DFT results

r2SCAN run on B6O16Ra3Si2 in P-1 finished: V_zz(Si) = -1.31 ×10²¹ V/m², quadrupole asymmetry parameter for silicon = 0.79
r²SCAN+U run on F6NiY in P-1 finished: V_zz(Y) = 6.75 ×10²¹ V/m², quadrupole asymmetry parameter for yttrium = 0.55, V_zz(Ni) = 16.0 ×10²¹ V/m², quadrupole asymmetry parameter for nickel = 0.33, magnitude of the Ni quadrupole coupling constant = 62.7 MHz, frequency of the uppermost Ni NQR line = 31.9 MHz
r2SCAN run on ordered Cs0.125Rb0.5K0.375F in R-3m finished: V_zz(Cs) = 4.34 ×10²¹ V/m², quadrupole asymmetry parameter for cesium = 0.00, magnitude of the Cs quadrupole coupling constant = 0.360 MHz, frequency of the uppermost Cs NQR line = 0.077 MHz, V_zz(K) = -0.85 ×10²¹ V/m², quadrupole asymmetry parameter for potassium = 0.02
r2SCAN run on ordered CaAu3Ge0.5Si0.5 in Pmmn finished: V_zz(Ca) = -1.21 ×10²¹ V/m², quadrupole asymmetry parameter for calcium = 0.24, magnitude of the Ca quadrupole coupling constant = 1.20 MHz, frequency of the uppermost Ca NQR line = 0.255 MHz, V_zz(Ge) = 4.11 ×10²¹ V/m²
r2SCAN run on YZrSn in P4/nmm finished: V_zz(Sn) = -0.53 ×10²¹ V/m², quadrupole asymmetry parameter for tin = 0.00
r²SCAN+rVV10 run on AcCs2S4Y in P2/m finished: V_zz(Y) = 3.10 ×10²¹ V/m², quadrupole asymmetry parameter for yttrium = 0.17, V_zz(Ac) = 19.0 ×10²¹ V/m², quadrupole asymmetry parameter for actinium = 0.63
r2SCAN run on Au3CaLa in Cmcm finished: V_zz(Ca) = 0.49 ×10²¹ V/m², quadrupole asymmetry parameter for calcium = 0.24, magnitude of the Ca quadrupole coupling constant = 0.484 MHz, frequency of the uppermost Ca NQR line = 0.103 MHz, V_zz(La) = -3.65 ×10²¹ V/m²
r2SCAN run on F6HfNaRb in P-31c finished: V_zz(F) = 2.67 ×10²¹ V/m², quadrupole asymmetry parameter for fluorine = 0.09
r²SCAN+rVV10 run on PS3Te in P2_1/c finished: V_zz(P) = -2.70 ×10²¹ V/m², quadrupole asymmetry parameter for phosphorus = 0.59, V_zz(Te) = -129 ×10²¹ V/m², quadrupole asymmetry parameter for tellurium = 0.21
r2SCAN run on Cu4GeP3Sr2 in P-4m2 finished: V_zz(Sr) = 2.22 ×10²¹ V/m², quadrupole asymmetry parameter for strontium = 0.61, magnitude of the Sr quadrupole coupling constant = 16.4 MHz, frequency of the uppermost Sr NQR line = 2.65 MHz, V_zz(Ge) = -20.2 ×10²¹ V/m², quadrupole asymmetry parameter for germanium = 0.00
r2SCAN run on In4Ni4Y3 in Immm finished: V_zz(In) = -10.1 ×10²¹ V/m², quadrupole asymmetry parameter for indium = 0.08, magnitude of the In quadrupole coupling constant = 188 MHz, frequency of the uppermost In NQR line = 31.4 MHz
r²SCAN+rVV10 run on C17H12ClNO in P-1 finished: V_zz(O) = -15.1 ×10²¹ V/m², quadrupole asymmetry parameter for oxygen = 0.32, magnitude of the O quadrupole coupling constant = 9.34 MHz, frequency of the uppermost O NQR line = 2.75 MHz, V_zz(N) = -6.86 ×10²¹ V/m², quadrupole asymmetry parameter for nitrogen = 0.42